Calculated properties

| Crystal | Symmetry | Theory | Remark | Result |
|---|---|---|---|---|
| film of hexagonal Tc(0001) on trigonal MgCl2(0001) | - | r2SCAN+rVV10 | this method failed a lab check: work of separation | work of separation 0.33 J/m² |
| Zr8Co2N | C2/m | r2SCAN | - | calculated bandgap 0.00 eV |
| rhombohedral Sn2O3 | R-3, rhombohedral | optB86b-vdW | - | formation energy -1.60 eV atom⁻¹ |
| orthorhombic Zr3Se | Pnma, orthorhombic | r2SCAN | - | density of states at the Fermi level 0.61 per eV per atom |